Calculated properties

r²SCAN run on AgLaBaO3 (space group P2_1/m, monoclinic) finished: phonon contribution to the entropy (T = 50 K) = 30.6 J/(mol K), phonon contribution to the entropy (T = 100 K) = 74.4 J/(mol K), phonon contribution to the entropy (T = 200 K) = 143.4 J/(mol K), phonon contribution to the entropy (T = 298 K) = 193.2 J/(mol K), phonon contribution to the entropy (T = 600 K) = 291.0 J/(mol K), phonon contribution to the entropy (T = 1000 K) = 366.0 J/(mol K)
PET-MAD, harmonic, at constant volume, on a structure that the potential relaxed and DFT didn't run on YMoAlC (space group C2/c) finished: harmonic phonon heat capacity at 298 K calculated with a machine-learned potential = 85.6 J/(mol K)
a learned potential, harmonic, at constant volume, without any electrons' part, on a structure that the potential relaxed and DFT didn't run on Y2W2C3 (space group C2/m), element: C finished: harmonic phonon heat capacity at 298 K calculated with a machine-learned potential = 135.1 J/(mol K)
r²SCAN run on AgBa8 (space group I4/mmm, tetragonal) finished: energy above the ground-state hull = 67 meV atom⁻¹, cohesive energy = 2.12 eV/atom, electronic DOS g(E_F) = 0.75 per eV per atom, γ_bare = 15.84 mJ/(mol K²), ρ = 3.91 g/cc